Crystal; Symmetry; Case; Theory; Result
triclinic Na2Cu2Si4O11; P-1; (010) slab, outermost layer Na, subsurface O and Si; DFT-r2SCAN; surface energy 0.75 J/m2
orthorhombic Sr2Nb2O7 (010) with an AlB2-type ThNi2 (10-10) overlayer; -; -; r²SCAN+rVV10; "shortest distance across 2.25 Å; interface dipole -0.42 eV"